Calculated properties

Q: What does DFT-r2SCAN give for Ba₂ZrTiO₆ (space group No. 99)?
A: The cell volume V is 139.5 Å³ and the number of atoms in the cell is 10.

Task: estimate the DFT-PBEsol result for Ba₂TlNbO₆ (space group No. 225).
Answer: cell volume V (Z = 4) 590.9 Å³ and volume per atom 14.77 Å³

Task: estimate the HSE06+D3 result for zinc blende cadmium selenide (space group No. 216).
Answer: unit cell volume (Z = 4) 221.7 Å³

Task: estimate the DFT-r2SCAN result for La2CuGa7 (space group P-4m2).
Answer: cell volume V (10 atoms) 196.6 Å³

Q: What does PET-OMAD-S+D3(BJ) (machine-learned potential) give for t-hafnium oxide?
A: The unit-cell volume is 63.97 Å³ and the number of formula units Z is 2.

Task: estimate the vdW-DF-cx result for monoclinic GaTe (space group C2/m).
Answer: unit cell volume 715.2 Å³ and number of formula units Z 12

Q: What does optB86b-vdW give for Cr₃Sn (space group No. 194)?
A: The unit cell volume is 112.5 Å³, the number of atoms in the cell is 8 and the volume per atom is 14.06 Å³.

Task: estimate the DFT-PBE result for cubic niobium nitride.
Answer: unit-cell volume 86.44 Å³, number of atoms in the cell 8 and volume per atom 10.81 Å³

Q: What does OFR2 give for Y4MoAl3 (space group I4/mmm)?
A: The volume of the unit cell is 361.3 Å³ and the number of atoms in the cell is 16.

Q: What does r2SCAN+rVV10 give for AgReCl6 (space group C2/m)?
A: The cell volume is 388.2 Å³, the number of atoms in the cell is 16 and the volume per atom is 24.26 Å³.

Task: estimate the AM05 result for LuPd (space group Cmcm).
Answer: conventional cell volume (Z = 4) 163.2 Å³ and volume per atom 20.40 Å³

Task: estimate the DFT-r2SCAN result for TiMo₃CN₃ (space group No. 156).
Answer: cell volume (Z = 2) 161.4 Å³ and volume per atom 10.09 Å³

Task: estimate the r2SCAN+rVV10+SOC result for ordered Si₀.₁₂₅Ge₀.₈₇₅ (space group No. 121).
Answer: unit cell volume 355.5 Å³ and number of atoms in the cell 16

Q: What does DFT-PBEsol give for calcium hexafluorotitanate (CaTiF₆) (space group No. 12)?
A: The unit-cell volume (16 atoms) is 278.3 Å³.

Task: estimate the DFT-PBEsol result for RbLiS (space group No. 216).
Answer: volume of the unit cell (Z = 4) 344.9 Å³

Q: What does DFT-r2SCAN give for Pd2CuSn (space group Pmmm)?
A: The volume of the conventional unit cell is 247.3 Å³ and the number of atoms in the cell is 16.

Task: estimate the DFT-r2SCAN result for Th6ScHg3 (space group P63mc).
Answer: cell volume (20 atoms) 599.6 Å³

Q: What does MACE-MPA-0 (machine-learned potential) give for strontium metaniobate (SrNb₂O₆) (space group No. 12)?
A: The volume of the conventional unit cell is 274.9 Å³, the number of formula units Z is 2 and the volume per atom is 15.27 Å³.

Q: What does r2SCAN+rVV10 give for CuTaTe₂ (space group No. 11)?
A: The cell volume V (8 atoms) is 179.4 Å³.

Task: estimate the DFT-r2SCAN result for BaSb₂O(BO₃)₂ (space group No. 63).
Answer: volume of the conventional unit cell 834.7 Å³, number of atoms in the cell 48 and volume per atom 17.39 Å³

Q: What does DFT-PBE give for VOCl (space group Pmmn)?
A: The unit cell volume (Z = 2) is 112.5 Å³.

Q: What does DFT-r2SCAN give for Mn₄Fe₂Ga₃ (space group No. 139)?
A: The unit cell volume (18 atoms) is 246.8 Å³ and the volume per atom is 13.71 Å³.

Task: estimate the r2SCAN+D4 result for orthorhombic LuFeO₃.
Answer: unit cell volume 216.4 Å³, number of atoms in the cell 20 and volume per atom 10.82 Å³

Task: estimate the DFT-r2SCAN result for Li₄Mg₂PbSn (space group No. 115).
Answer: unit cell volume 158.2 Å³ and number of atoms in the cell 8

Q: What does MACE-MPA-0 (machine-learned potential) give for Zr₂Si₂SO₇ (space group No. 8)?
A: The conventional cell volume is 304.3 Å³ and the number of formula units Z is 2.

Q: What does r2SCAN+rVV10 give for Li₂TiS₃ (space group No. 15)?
A: The unit cell volume (Z = 8) is 776.6 Å³.

Q: What does SevenNet-0 (machine-learned potential) give for MgCd₂NiO₄ (space group No. 156)?
A: The volume of the conventional unit cell (8 atoms) is 116.5 Å³ and the volume per atom is 14.57 Å³.

Q: What does DFT-r2SCAN give for Zr₆Bi₂As (space group No. 189)?
A: The cell volume is 203.0 Å³, the number of atoms in the cell is 9 and the volume per atom is 22.55 Å³.

Task: estimate the DFT-PBE result for GaB₂P₃ (space group No. 36).
Answer: volume of the conventional unit cell 345.8 Å³ and number of formula units Z 4

Q: What does PBE+U give for tetragonal Ba₂CoSi₂O₇?
A: The volume of the unit cell is 375.6 Å³ and the number of atoms in the cell is 24.

Q: What does DFT-r2SCAN give for CuAlSTe (space group Ama2)?
A: The unit-cell volume (32 atoms) is 724.6 Å³.

Q: What does r2SCAN+rVV10 give for wurtzite aluminum nitride (space group No. 186)?
A: The unit cell volume (Z = 2) is 41.40 Å³.